GFN1-xTB (tight binding) run on monoclinic In3AlP3As (space group Cm, #8) finished: cell volume V = 401.9 Å³, number of formula units Z = 2, volume per atom = 25.12 Å³
DFT (r2SCAN) run on tetragonal Cu2Ag5 (space group I4/mmm, #139) finished: cell volume V (Z = 2) = 218.7 Å³, volume per atom = 15.62 Å³
DFT (PBEsol) run on tetragonal Sc5Te4 (space group I4/m, #87) finished: cell volume V = 469.4 Å³, number of formula units Z = 2, volume per atom = 26.08 Å³
HSEsol run on orthorhombic Cs2AlH3 (space group Cmcm, #63) finished: cell volume V = 628.8 Å³, number of formula units Z = 4